DFT results

At the r2SCAN+rVV10 level, In4Se3S2 [C2/m] shows a volume of the conventional unit cell (Z = 4) of 1007 Å³.

At the PBEsol level, PtMn [#221] (remark: not the ground state) shows a conventional cell volume of 29.11 Å³ and a number of atoms in the cell of 2.

At the HSE03 level, InGa₂NSb₂ [#8] shows a volume of the unit cell of 280.6 Å³, a number of formula units Z of 2 and a volume per atom of 23.38 Å³.

At the PBEsol level, CoSn₂ [#140] shows a cell volume V of 212.8 Å³ and a number of formula units Z of 4.

At the r2SCAN+D3(BJ) level, BiIn₂SbTe₆ [#8] shows a volume of the unit cell of 654.3 Å³ and a number of formula units Z of 2.

According to PBE, Sr₂ZrGeO₆ [#225] has a conventional cell volume (40 atoms) of 511.1 Å³.

According to r2SCAN+rVV10, C₁₄H₁₃IN₂PdS [#2] has a cell volume of 716.8 Å³ and a number of atoms in the cell of 64.

At the PBEsol level, IrCoCuAl [#216] shows a conventional cell volume (Z = 4) of 195.5 Å³.

According to Stillinger-Weber (force field), Cd₂Zn₃SeTe₄ [#160] has a unit cell volume (hexagonal axes) of 878.8 Å³ and a number of formula units Z of 3.

At the rev-vdW-DF2 level, V₂Mo₂S₄Te₃Se [#6] shows a cell volume of 248.2 Å³ and a number of formula units Z of 1.

According to r2SCAN, Pd5TlP [P4/mmm] has a unit cell volume (Z = 1) of 111.0 Å³.

According to r2SCAN, LiOsO₄ [#12] has a conventional cell volume of 260.6 Å³, a number of formula units Z of 4 and a volume per atom of 10.86 Å³.

According to r2SCAN, ZnN6 [C2] has a unit cell volume (Z = 4) of 390.3 Å³.

At the optB88-vdW level, IrAuSn₄ [#123] shows a cell volume V of 144.0 Å³, a number of formula units Z of 1 and a volume per atom of 24.01 Å³.

According to r2SCAN+D4, ScGeTe4 [P-1] has a volume of the conventional unit cell (Z = 2) of 418.3 Å³ and a volume per atom of 34.86 Å³.

At the r2SCAN+U level, InZrRuO6 [P312] shows a volume of the conventional unit cell of 107.8 Å³, a number of formula units Z of 1 and a volume per atom of 11.98 Å³.

At the r2SCAN level, Hf [#38] shows a unit-cell volume of 736.3 Å³ and a number of atoms in the cell of 32.

At the PBEsol level, KSbF₆ [#149] shows a unit-cell volume (8 atoms) of 156.6 Å³.

According to PBE, GaGe [#194] has a volume of the unit cell (4 atoms) of 81.33 Å³.

At the r2SCAN level, Sc₆RhAg₅ [#65] shows a cell volume of 463.9 Å³ and a number of formula units Z of 2.

At the PET-MAD-S 1.6 (machine-learned potential) level, In2PSb [P3m1] shows a unit-cell volume of 361.1 Å³ and a number of atoms in the cell of 12.

According to r2SCAN, L12 TaRh₃ has a unit cell volume (4 atoms) of 57.68 Å³ and a volume per atom of 14.42 Å³.

According to PBE, CdSnGe₂O₇ [#5] has a unit cell volume (22 atoms) of 295.7 Å³.

At the PBEsol level, Ge₂STe [#8] shows a unit-cell volume of 362.9 Å³ and a number of formula units Z of 4.